According to r2SCAN, TiPtCuIn in F-43m has a volume of the conventional unit cell (Z = 4) of 253.0 Å³. At the r2SCAN level, SrZn5 in P6/mmm shows a unit cell volume (6 atoms) of 109.1 Å³. At the r2SCAN+rVV10 level, CaSnAs in P4/nmm shows a volume of the conventional unit cell (6 atoms) of 160.4 Å³ and a volume per atom of 26.73 Å³. According to r2SCAN, ZnICl in #24 has a unit cell volume (12 atoms) of 402.0 Å³ and a volume per atom of 33.50 Å³. According to PBEsol, Zn₂GeSiSb₃As in #1 has a cell volume of 208.2 Å³ and a number of formula units Z of 1. According to r2SCAN, Nb₁₃In₂ intermetallic in #2 has a unit cell volume (15 atoms) of 276.6 Å³. According to r2SCAN, In3BN4 in R-3m has a unit cell volume (hexagonal axes) of 261.7 Å³ and a number of atoms in the cell of 24. According to r2SCAN, Mn₃Al₄Si₂ (manganese aluminum silicide) in #139 has a unit cell volume (Z = 2) of 226.6 Å³. According to PBE+D3(BJ), alpha-potassium hydrogen difluoride in #140 has a cell volume V of 220.3 Å³, a number of formula units Z of 4 and a volume per atom of 13.77 Å³. At the r2SCAN level, Mn₂IrCo₂PtAl₂ in #115 shows a volume of the unit cell (Z = 1) of 103.7 Å³ and a volume per atom of 12.97 Å³. According to r2SCAN, Co2W4O11Te2 in I4/mmm has a unit cell volume (Z = 2) of 603.1 Å³. At the SOGGA level, K3AlF6 in R-3 shows a cell volume V (hexagonal axes, Z = 3) of 465.3 Å³ and a volume per atom of 15.51 Å³. At the PBEsol level, AlB2-type lutetium diboride shows a cell volume (Z = 1) of 32.66 Å³ and a volume per atom of 10.89 Å³. At the r2SCAN level, Tl2HgGeS4 in I-42m shows a unit cell volume of 406.7 Å³ and a number of atoms in the cell of 16. According to PBE, AgCrSSe in #160 has a cell volume (hexagonal axes) of 239.2 Å³, a number of formula units Z of 3 and a volume per atom of 19.93 Å³. At the r2SCAN level, LuHfHO₃ in #160 shows a unit cell volume (hexagonal axes) of 198.9 Å³ and a number of atoms in the cell of 18.